formula & space group & functional & result \\
\hline
orthorhombic LiSi$_2$B & C222$_1$ & DFT-PBE & unit cell volume 211.0 Å³; number of formula units Z 4 \\
monoclinic In$_3$BNP$_3$ & Cm & vdW-DF2 & unit cell volume (16 atoms) 331.8 Å³ \\
tetragonal Al$_4$Ga$_3$Ba$_2$Ge & P-4m2 & DFT (r2SCAN) & cell volume V 227.6 Å³; number of formula units Z 1; volume per atom 22.76 Å³ \\
rhombohedral LaKTe$_2$ & R-3m & r2SCAN+rVV10 & conventional cell volume (hexagonal axes, 12 atoms) 460.4 Å³ \\
tetragonal BiAu$_2$Sr$_5$ & I4/mcm & DFT (r2SCAN) & cell volume (Z = 4) 1123 Å³ \\
α-Ta$_2$C & P-3m1 & DFT-PBEsol & unit cell volume (Z = 1) 40.89 Å³; volume per atom 13.63 Å³ \\
orthorhombic TiScNO$_2$ & Imma & hybrid DFT (HSE06) & volume of the conventional unit cell 211.6 Å³; number of formula units Z 4 \\
orthorhombic ZnCdSrO$_3$ & Cmcm & DFT (r2SCAN) & volume of the unit cell (Z = 4) 379.7 Å³ \\
cubic Rh$_2$CoMg & Fm-3m & DFT (r2SCAN) & unit-cell volume (Z = 4) 220.3 Å³ \\
tetragonal VBi$_2$SbO$_8$ & I-4 & PBEsol+U & unit cell volume (24 atoms) 319.0 Å³; volume per atom 13.29 Å³ \\
hexagonal GaCaGe & P6$_3$/mmc & DFT (r2SCAN) & unit cell volume (Z = 4) 265.6 Å³; volume per atom 22.13 Å³ \\
rhombohedral CdHgSeTe & R3m & AM05 & unit cell volume (hexagonal axes) 381.7 Å³; number of formula units Z 3; volume per atom 31.81 Å³ \\
triclinic IrSrO$_4$ & P-1 & DFT (r2SCAN) & conventional cell volume 169.2 Å³; number of formula units Z 2 \\
Heusler AlZnCu$_2$ & - & vdW-DF-cx & unit cell volume 201.5 Å³; number of atoms in the cell 16; volume per atom 12.59 Å³ \\
tetragonal CdTl$_2$Br$_2$Cl$_2$ & I4/mmm & r2SCAN+rVV10 & volume of the unit cell 432.0 Å³; number of formula units Z 2 \\
cubic Al$_7$Ti & Fm-3m & PET-OMat-S (machine-learned potential) & cell volume V (Z = 4) 519.6 Å³ \\